| formula | space group | case | theory | remark | result | experiment |
|---|---|---|---|---|---|---|
| B2 MnZn | Pm-3m | on the lattice of MnAl | optB88-vdW+SOC | - | mean density of states in a window of roughly ±0.2 eV centred on E$_F$ 0.621 states/eV per atom; maximum local spin moment 2.929 Bohr magnetons; maximum absolute site-resolved orbital moment m$_{orb}$ 0.013 Bohr magnetons | unstrained Mn0.50Zn0.50 (alloy, β1, CsCl type, Pm-3m): ordered moment = 3.4 μB (for Mn, canted, total Mn moment, neutron diffraction) |
| tetragonal LiHg$_2$InS$_4$ | I$\bar{4}$ | - | r2SCAN+rVV10 | - | rigidity modulus 16 GPa; Young's modulus E 42 GPa | - |
| CaTiP2O6 | #2 | - | r2SCAN+U | - | density ρ 3.09 g/cm³; E$_{hull}$ (compound itself excluded from the hull) 124 meV/atom | - |
| monoclinic Sc$_8$Ni$_3$ | C2/m | - | r²SCAN | - | Curie point 25 K; mean-field estimate of the ordering temperature 34 K; θ$_{CW}$ 34 K; bandwidth of the spin-wave dispersion 49 meV; spin-wave stiffness constant D 215 meV Å²; micromagnetic exchange constant 0.22 pJ/m | - |
| orthorhombic Sc(TeO$_3$)F | Pnna | antisite tellurium on the scandium sublattice, site 4d at 0.07 0.25 0.25, in the growth that favours it most | r2SCAN with HSE06 band edges | further charges may be stable | formation energy in the +1 charge state with the Fermi level at the valence band maximum -0.26 eV; formation energy in the 0 charge state with the Fermi level at the valence band maximum 2.63 eV; formation energy in the -1 charge state with the Fermi level at the valence band maximum 5.35 eV | - |
| rhombohedral YScAl$_2$N$_4$ (11$\bar{2}$0) surface | R3m | 4.7 Å film | rev-vdW-DF2 | - | valence band maximum below the vacuum level 4.0 eV | - |
| monoclinic Sr$_2$MgReO$_6$ | C2/m | - | r²SCAN | - | magnetization 0.095 T; spin polarization at E$_F$ 100 % | - |
| orthorhombic SrNb$_2$O$_4$ | Pbcm | - | HSE | - | theoretical band gap 1.9 eV | - |